Computed values

compound & symmetry & system & functional & result & expt. \\
\hline
H$_2$CdO$_2$ & Cm, No. 8 & - & PBEsol & lowest optical-branch frequency at the BZ center (negative for an imaginary mode) 72.78 cm^-1; orientationally averaged electronic relative permittivity ε$_r$,∞ 3.650; direction-averaged n(0) 1.911 & H2CdO2 (P-3m1): refractive index 1.7 (at 589 nm, least principal value) \\
In$_2$O$_3$ & C2/m, No. 12 & +3% uniaxial strain parallel to [100] & PET-OMAD-S (machine-learned potential) & lowest optical-branch frequency at the BZ center (negative for an imaginary mode) 27.82 cm^-1 & - \\